[r2SCAN+U+rVV10] MnCr2V3O6(OH)6 (P1): volume = 8.2 Å³/atom
[r2SCAN+rVV10 with independent particles and r2SCAN+rVV10's gap, where absorption reaches 1 per μm] Na5MgSnSb (P-6m2): photon energy at which absorption reaches 1 per μm = 0.71 eV
[HSE06] Rb4CdI6 (Im-3m): computed band gap = 3.22 eV
[r2SCAN] ZrIrGa2 (Cmcm), no spin: volume = 16.6 Å³/atom